Calculated properties

Formula	Symmetry	Functional	Result
Lu$_4$Sc$_2$Hf$_4$C$_8$Bi	P2/m, #10	r2SCAN	volume of the unit cell 306.8 Å³; number of atoms in the cell 19
GaAu	Pnma, #62	r2SCAN	conventional cell volume 141.9 Å³; number of formula units Z 4
TaZr$_4$Ge$_3$	I4/mcm, #140	vdW-DF3-opt1	conventional cell volume 591.1 Å³; number of atoms in the cell 32
ZnPb$_2$CdO$_4$	Imm2, #44	PBEsol	cell volume V 296.4 Å³; number of formula units Z 2
Co3Bi	P4/nmm	r²SCAN+rVV10	conventional cell volume (Z = 2) 129.8 Å³
Al$_2$Ba$_2$KF$_{11}$	I4/mmm, #139	r2SCAN	unit-cell volume 497.0 Å³; number of atoms in the cell 32
In4GaAsSb4	Imm2	PBEsol	unit-cell volume 641.1 Å³; number of formula units Z 2
HfGe	Fm$\bar{3}$m, #225	PBEsol	volume of the conventional unit cell 154.8 Å³; number of formula units Z 4
LaLuSe3	Pnma	PBEsol	volume of the unit cell (20 atoms) 527.6 Å³; volume per atom 26.38 Å³
ZnCl$_2$	Pnnm, #58	PBEsol	conventional cell volume (Z = 2) 121.8 Å³; volume per atom 20.30 Å³
GeInSbSe$_4$	I$\bar{4}$m2, #119	rev-vdW-DF2	volume of the conventional unit cell (Z = 2) 370.0 Å³
Ru	Im-3m	GFN1-xTB (tight binding)	unit cell volume (2 atoms) 30.44 Å³
Ti	Im$\bar{3}$m, #229	optB88-vdW	cell volume (2 atoms) 33.99 Å³; volume per atom 16.99 Å³
MgCdSeS	Pmn21	HSE06	volume of the unit cell 205.6 Å³; number of formula units Z 2
Ta$_2$MnMg$_2$O$_8$	C2/c, #15	r²SCAN+U	conventional cell volume (Z = 4) 593.8 Å³
Ga$_4$Te$_2$SeS	Cm, #8	PBEsol	volume of the unit cell 382.5 Å³; number of formula units Z 2